DFT results

| Crystal | Space group | Theory | Result |
|---|---|---|---|
| Ca4Se3S | P2/c | r2SCAN+rVV10 | energy above the convex hull 6 meV/atom; cohesive energy Ec 4.87 eV per atom; density ρ 3.56 g cm⁻³ |
| Sr2Ga2S5 | Pbca | DFT-r2SCAN | energy above the convex hull 7 meV/atom; cohesive energy Ec 4.28 eV per atom; density ρ 3.71 g cm⁻³ |
| Cs4TlCa3Br12 | Im-3m | r2SCAN+rVV10 | energy above the convex hull 40 meV/atom; cohesive energy Ec 3.47 eV per atom; density ρ 4.09 g cm⁻³; spin-orbit-corrected formation energy per atom -1.969 eV per atom |
| Ag2ZnMnO4 | P2/m | r2SCAN+U | energy above the convex hull 0.0 meV/atom; density ρ 6.90 g cm⁻³ |